First-principles data

With r2SCAN, we obtain for Sc6SbS5 (C2/m) a nearest-neighbour bond length d(Sc–S) of 2.52 Å and a nearest-neighbour bond length d(Sc–Sb) of 2.81 Å.
With r2SCAN, we obtain for β-BaHf(PO4)2 a hole effective mass in the ab plane of 8.0 mₑ and a hole eff. mass (c direction) of 4.7 mₑ.